Computed values

r²SCAN run on tetragonal Fe6CoAl intermetallic (P4/mmm) finished: energy above hull = 23 meV/atom, cohesive energy = 4.68 eV/atom, states at Fermi level = 0.39 per eV per atom, unenhanced Sommerfeld coefficient = 7.36 mJ/(mol K²), density = 7.37 g/cm³
r²SCAN run on orthorhombic SrLaPt2In4 intermetallic (Amm2) finished: energy above hull = 11 meV/atom, cohesive energy = 4.18 eV/atom, states at Fermi level = 0.57 per eV per atom, unenhanced Sommerfeld coefficient = 10.72 mJ/(mol K²), density = 9.25 g/cm³, formation energy with spin-orbit coupling = -0.833 eV/atom
r²SCAN run on orthorhombic Rh2GeSb (Pmn2_1) finished: energy above hull = 17 meV/atom, cohesive energy = 4.88 eV/atom, states at Fermi level = 0.15 per eV per atom, unenhanced Sommerfeld coefficient = 1.44 mJ/(mol K²), density = 9.83 g/cm³, formation energy with spin-orbit coupling = -0.546 eV/atom
PBEsol+DMFT run on SrCr2C2 (I4/mmm), -1% biaxial strain in the (001) plane finished: electronic heat capacity coefficient γ = 20.880 mJ/(mol K²)
PBEsol+DMFT run on monoclinic Au4Ni3 intermetallic (Cm) finished: electronic heat capacity coefficient γ = 38.087 mJ/(mol K²)
r²SCAN run on GdPd2Al3 (P6/mmm) finished: energy above hull = 0.0 meV/atom, cohesive energy = 4.71 eV/atom, states at Fermi level = 0.39 per eV per atom, unenhanced Sommerfeld coefficient = 5.52 mJ/(mol K²), density = 7.08 g/cm³
a learned potential, harmonic, on a structure that the potential relaxed and DFT didn't run on triclinic BeZnCuAg3Si2Se7S (P1) finished: ratio of the lowest phonon gap's upper edge to its lower (1 if there is no gap) by a learned potential = 1.09, zero-point energy by a learned potential = 36.1 meV per atom, vibrational entropy at 298 K by a learned potential = 560 J/(mol K)
r²SCAN run on orthorhombic scandium tungsten boride ScWB3 (Cmcm) finished: energy above hull = 39 meV/atom, cohesive energy = 6.84 eV/atom, states at Fermi level = 0.16 per eV per atom, unenhanced Sommerfeld coefficient = 1.90 mJ/(mol K²), density = 8.74 g/cm³, formation energy with spin-orbit coupling = -0.722 eV/atom
PBEsol+DMFT run on Heusler InNi2Mg finished: electronic heat capacity coefficient γ = 6.512 mJ/(mol K²)
r²SCAN run on orthorhombic titanium boride Ti3B4 (Immm) finished: vibrational entropy (50 K) = 0.7 J/(mol K), vibrational entropy (100 K) = 8.4 J/(mol K), vibrational entropy (200 K) = 42.0 J/(mol K), vibrational entropy (298 K) = 80.5 J/(mol K), vibrational entropy (600 K) = 175.7 J/(mol K), vibrational entropy (1000 K) = 258.3 J/(mol K)
PBEsol+DMFT run on ScCo2Sn (Fm-3m) finished: electronic heat capacity coefficient γ = 37.496 mJ/(mol K²)
r²SCAN run on cubic Ca3Pd6Sn2 intermetallic (Im-3m) finished: energy above hull = 48 meV/atom, cohesive energy = 4.11 eV/atom, states at Fermi level = 0.54 per eV per atom, unenhanced Sommerfeld coefficient = 14.0 mJ/(mol K²), density = 7.15 g/cm³, formation energy with spin-orbit coupling = -0.706 eV/atom
r²SCAN run on orthorhombic rubidium cobalt neptunium sulfide RbCoNp2S4 (Cmcm) finished: energy above hull = 31 meV/atom, cohesive energy = 4.95 eV/atom, states at Fermi level = 0.20 per eV per atom, unenhanced Sommerfeld coefficient = 3.84 mJ/(mol K²), density = 6.33 g/cm³, formation energy with spin-orbit coupling = -1.649 eV/atom
r²SCAN run on rhombohedral IrRh intermetallic (R-3m) finished: lowest optical phonon at the zone centre (negative if imaginary) = 128.9 cm⁻¹, mean linear thermal expansion coefficient at 300 K = 7.213 10⁻⁶/K, thermal expansion coefficient across the c axis at 300 K = 6.697 10⁻⁶/K, thermal expansion coefficient along the c axis at 300 K = 8.244 10⁻⁶/K, mean Grüneisen parameter at 300 K = 2.479, heat capacity at constant pressure at 300 K = 49.76 J/(mol K)
PET-OMAD-S (machine-learned potential) run on tetragonal lanthanum aluminum silicide LaAlSi (I4_1md) finished: lowest optical phonon at the zone centre (negative if imaginary) = 95.52 cm⁻¹, mean linear thermal expansion coefficient at 300 K = 11.76 10⁻⁶/K, thermal expansion coefficient across the c axis at 300 K = 15.78 10⁻⁶/K, thermal expansion coefficient along the c axis at 300 K = 3.728 10⁻⁶/K, mean Grüneisen parameter at 300 K = 1.625, heat capacity at constant pressure at 300 K = 69.54 J/(mol K)
r²SCAN run on Fe5NiIr6 (Cmmm) finished: energy above hull = 22 meV/atom, cohesive energy = 6.04 eV/atom, states at Fermi level = 0.27 per eV per atom, unenhanced Sommerfeld coefficient = 7.7 mJ/(mol K²), density = 15.61 g/cm³, formation energy with spin-orbit coupling = -0.142 eV/atom